ZrSeCl (Pmmn) by r2SCAN+rVV10 -> volume of the conventional unit cell 143.9 Å³, number of atoms in the cell 6, volume per atom 23.98 Å³
Al6PAs3Sb2 (Pmm2) by DFT (LDA) -> volume of the conventional unit cell (12 atoms) 288.2 Å³
In₃ScN₄ (indium scandium nitride) (#6) by DFT (LDA) -> volume of the conventional unit cell (8 atoms) 119.1 Å³
LaAlSe₂ (lanthanum aluminum selenide) (#4) by PBE0 -> volume of the conventional unit cell 198.8 Å³, number of atoms in the cell 8
WMoC (tungsten molybdenum carbide) (#160) by DFT-PBEsol -> volume of the conventional unit cell (hexagonal axes, Z = 3) 109.7 Å³
rutile hafnia by DFT-PBE -> volume of the conventional unit cell (Z = 2) 76.14 Å³
MnCu₇ intermetallic (#139) by DFT-PBEsol -> volume of the conventional unit cell 186.8 Å³, number of atoms in the cell 16, volume per atom 11.67 Å³
Mg₃ZnO₄ (magnesium zinc oxide) (#221) by DFT-r2SCAN -> volume of the conventional unit cell 75.29 Å³, number of formula units Z 1, volume per atom 9.411 Å³
Fe5Pt4Ni (Pmmm) by EAM (force field) -> volume of the conventional unit cell (10 atoms) 124.7 Å³
NaZr₄Al₃C₅Sb₂ (#187) by DFT-r2SCAN -> volume of the conventional unit cell 230.9 Å³, number of atoms in the cell 15, volume per atom 15.39 Å³
VAg4 (C2/m) by DFT-PBEsol -> volume of the conventional unit cell (10 atoms) 162.8 Å³
K₂NbO₃(OH) (#8) by DFT-r2SCAN -> volume of the conventional unit cell (16 atoms) 216.3 Å³
CdY₃N (cadmium yttrium nitride) (#47) by DFT (LDA) -> volume of the conventional unit cell 105.1 Å³, number of atoms in the cell 5, volume per atom 21.03 Å³
MgGaAs (magnesium gallium arsenide) (#63) by DFT-r2SCAN -> volume of the conventional unit cell (12 atoms) 245.8 Å³
B2 CoFe (Pm-3m) by SevenNet-l3i5 (machine-learned potential) -> volume of the conventional unit cell (2 atoms) 22.96 Å³
K2Y2SnS6 (C2/m) by r2SCAN+rVV10 -> volume of the conventional unit cell (22 atoms) 590.5 Å³
In₃Al₂N₃P₂ (#160) by DFT-HSE06 -> volume of the conventional unit cell (hexagonal axes) 510.1 Å³, number of atoms in the cell 30, volume per atom 17.00 Å³
Cs2Sn2Se5 (C2/c) by r2SCAN+rVV10 -> volume of the conventional unit cell 1195 Å³, number of formula units Z 4
Cd3SbBr3 (Pm) by MS-PBEl -> volume of the conventional unit cell (Z = 1) 275.3 Å³
Tl2CdGeTe4 (I-42m) by DFT-HSE06 -> volume of the conventional unit cell (Z = 2) 526.9 Å³
MgInAlO₄ (magnesium indium aluminum oxide) (#62) by DFT-r2SCAN -> volume of the conventional unit cell 323.4 Å³, number of formula units Z 4
BeZnSe₂ (beryllium zinc selenide) (#160) by DFT-r2SCAN -> volume of the conventional unit cell (hexagonal axes, Z = 3) 239.0 Å³
ScTaO4 (Cmmm) by DFT-r2SCAN -> volume of the conventional unit cell 143.4 Å³, number of formula units Z 2
Mn₂Pd₆Ag intermetallic (#12) by DFT-r2SCAN (remark: not the ground state) -> volume of the conventional unit cell (Z = 2) 273.6 Å³